First-principles data

With HSE06, we obtain for orthorhombic CdSr₂P₂ [Cmc2₁, No. 36] a theoretical minimum vertical gap between the valence and conduction bands of 1.66 eV and a theoretical energy gap including spin-orbit interaction of 1.66 eV.
With PET-MAD-S 1.6 (machine-learned potential), we obtain for a neutral Li interstitial in In6GaAs7 [I-4m2] (28-atom cell, from the pure elements) an E_f of -0.8 eV.